{"compound": "LaPbNaBr6", "space_group": "#143", "method": "hybrid DFT (HSE06)", "D_calc [g cm⁻³]": 5.336, "average nearest-neighbor distance ⟨dNN⟩ [Å]": 3.072, "cell length a [Å]": 8.074, "cell parameter along the c axis [Å]": 4.677, "average Pb-site bond length (9 nearest neighbors) [Å]": 3.232}
{"compound": "Nb3TiC2P2", "space_group": "#156", "method": "DFT (r2SCAN)", "D_calc [g cm⁻³]": 6.406, "average nearest-neighbor distance ⟨dNN⟩ [Å]": 2.294, "cell length a [Å]": 3.276, "cell parameter along the c axis [Å]": 11.51, "average Nb-site bond length (3 nearest neighbors) [Å]": 2.228}
{"compound": "amorphous Sn64Ga27Zn9 oxide", "method": "r2SCAN+rVV10", "remark": "a learned potential made the glass", "material density [g cm⁻³]": 6.224, "Young's modulus (Y) [GPa]": 129.171, "⟨CN_cation⟩": 5.466, "average bond distance [Å]": 2.025, "formation energy relative to the pure elements [eV atom⁻¹]": -1.792}
{"compound": "ZrTi2O6", "space_group": "P1", "method": "r2SCAN+U", "D_calc [g cm⁻³]": 4.78, "formation energy with respect to competing phases [meV per atom]": 31, "experimental value": "ZrTi2O6 (srilankite, Pbcn): density 4.77 g/cm³"}
{"compound": "Sn5Si3", "space_group": "#6", "method": "DFT (r2SCAN)", "D_calc [g cm⁻³]": 4.839, "average nearest-neighbor distance ⟨dNN⟩ [Å]": 2.629, "cell length a [Å]": 7.151, "length of lattice vector b [Å]": 4.327, "cell parameter along the c axis [Å]": 7.517, "cell angle beta (conventional cell) [°]": 90.01}
{"compound": "Co7Ti", "space_group": "#225", "method": "DFT (r2SCAN)", "D_calc [g cm⁻³]": 8.44, "cohesive energy per atom [eV atom⁻¹]": 4.77, "total density of states (TDOS) at EF [per eV per atom]": 0.49}
{"compound": "NiSO3·5H2O", "space_group": "#1", "method": "r2SCAN+rVV10", "D_calc [g cm⁻³]": 2.39, "formation energy with respect to competing phases [meV per atom]": 41, "cohesive energy per atom [eV atom⁻¹]": 3.83}
{"compound": "SnEu2SeTe2", "space_group": "#44", "method": "DFT (PBEsol)", "D_calc [g cm⁻³]": 6.826, "average nearest-neighbor distance ⟨dNN⟩ [Å]": 3.077}
{"compound": "a-ITO (Sn:In = 51:49)", "method": "r2SCAN+rVV10", "remark": "a learned potential made the glass", "material density [g cm⁻³]": 6.70}
{"compound": "Ag8Hg16In7TcSe32", "space_group": "P1", "method": "r2SCAN+rVV10", "D_calc [g cm⁻³]": 6.98, "formation energy with respect to competing phases [meV per atom]": 67, "cohesive energy per atom [eV atom⁻¹]": 2.63, "total density of states (TDOS) at EF [per eV per atom]": 0.01}
{"compound": "Cs4Mn15S21", "space_group": "C2/m", "method": "DFT (r2SCAN)", "D_calc [g cm⁻³]": 4.07, "formation energy with respect to competing phases [meV per atom]": 62, "cohesive energy per atom [eV atom⁻¹]": 3.89, "total density of states (TDOS) at EF [per eV per atom]": 0.29}
{"compound": "Bi12HfO20", "space_group": "I23", "method": "hybrid DFT (HSE06)", "D_calc [g cm⁻³]": 9.198, "average nearest-neighbor distance ⟨dNN⟩ [Å]": 2.064, "cell length a [Å]": 10.28, "average Hf-site bond length (4 nearest neighbors) [Å]": 1.951}
{"compound": "Cr2AuSbO4", "space_group": "#143", "method": "r2SCAN+U+rVV10", "D_calc [g cm⁻³]": 7.47, "formation energy with respect to competing phases [meV per atom]": 34, "total density of states (TDOS) at EF [per eV per atom]": 0.04}
{"compound": "CdNiZr", "space_group": "#189", "method": "DFT (r2SCAN)", "D_calc [g cm⁻³]": 8.36, "formation energy with respect to competing phases [meV per atom]": 124, "cohesive energy per atom [eV atom⁻¹]": 4.05, "total density of states (TDOS) at EF [per eV per atom]": 0.69}
{"compound": "Al2MgSc", "space_group": "#131", "method": "r2SCAN+rVV10", "D_calc [g cm⁻³]": 2.76, "formation energy with respect to competing phases [meV per atom]": 50, "cohesive energy per atom [eV atom⁻¹]": 3.73, "total density of states (TDOS) at EF [per eV per atom]": 0.32}
{"compound": "SbB4As3O16", "space_group": "#82", "method": "DFT (r2SCAN)", "D_calc [g cm⁻³]": 3.77, "formation energy with respect to competing phases [meV per atom]": 50, "cohesive energy per atom [eV atom⁻¹]": 5.19}
{"compound": "C16H4I4Sb4", "space_group": "#2", "system": "1.5 GPa", "method": "r2SCAN+D3(BJ)", "D_calc [g cm⁻³]": 4.115, "average nearest-neighbor distance ⟨dNN⟩ [Å]": 1.504, "average Sb-site bond length (2 nearest neighbors) [Å]": 2.105}
{"compound": "a-Si-Zr-Ge-O (cation ratio Si:Zr:Ge = 64:20:16)", "method": "r2SCAN+rVV10", "remark": "a learned potential made the glass", "material density [g cm⁻³]": 3.033, "Young's modulus (Y) [GPa]": 68.926, "⟨CN_cation⟩": 4.325, "average bond distance [Å]": 1.751, "formation energy relative to the pure elements [eV atom⁻¹]": -2.878}
{"compound": "AgRhS2", "space_group": "P3m1", "method": "hybrid DFT (HSE06)", "D_calc [g cm⁻³]": 6.296, "average nearest-neighbor distance ⟨dNN⟩ [Å]": 2.379, "cell length a [Å]": 3.509, "cell parameter along the c axis [Å]": 6.800, "shortest Rh nearest-neighbor distance [Å]": 2.340}
{"compound": "Tb2SeS", "space_group": "#166", "method": "DFT (r2SCAN)", "D_calc [g cm⁻³]": 7.86, "formation energy with respect to competing phases [meV per atom]": -7, "total density of states (TDOS) at EF [per eV per atom]": 0.32}
{"compound": "amorphous silicon hafnium lanthanum oxide (Si0.36Hf0.34La0.3O1.85)", "method": "r2SCAN+rVV10", "remark": "a learned potential made the glass", "material density [g cm⁻³]": 5.992, "Young's modulus (Y) [GPa]": 91.847, "⟨CN_cation⟩": 5.700, "average bond distance [Å]": 2.130, "formation energy relative to the pure elements [eV atom⁻¹]": -3.487}
{"compound": "BiSb2Te4", "space_group": "#166", "method": "vdW-DF3-opt2", "D_calc [g cm⁻³]": 6.98, "formation energy with respect to competing phases [meV per atom]": 55, "total density of states (TDOS) at EF [per eV per atom]": 0.49}
{"compound": "Pb4CaTe5", "space_group": "#87", "method": "r2SCAN+rVV10", "D_calc [g cm⁻³]": 7.37, "formation energy with respect to competing phases [meV per atom]": 8, "cohesive energy per atom [eV atom⁻¹]": 3.46}
{"compound": "Ni2La3Si3", "space_group": "#63", "method": "DFT (r2SCAN)", "D_calc [g cm⁻³]": 6.07, "formation energy with respect to competing phases [meV per atom]": 53, "cohesive energy per atom [eV atom⁻¹]": 5.11, "total density of states (TDOS) at EF [per eV per atom]": 0.50}